Computed values

Crystal & Symmetry & Method & Result \\
\hline
AgCa2Sb2 & C2/m, No. 12 & r2SCAN+rVV10 & mean Bader charge on calcium atoms 1.40 e; mean Bader charge on silver atoms -0.41 e; mean Bader charge on antimony atoms -1.19 e \\
Cm & Fm-3m, No. 225 & r²SCAN & average Bader charge of Cm 0.00 e \\
SnRh2BaP & I4mm, No. 107 & r²SCAN & mean Bader charge on barium atoms 1.29 e; mean Bader charge on rhodium atoms -0.42 e; mean Bader charge on tin atoms -0.03 e; mean Bader charge on phosphorus atoms -0.43 e \\
C9H5N & P-1, No. 2 & r2SCAN+rVV10 & mean Bader charge on carbon atoms 0.07 e; mean Bader charge on nitrogen atoms -1.30 e \\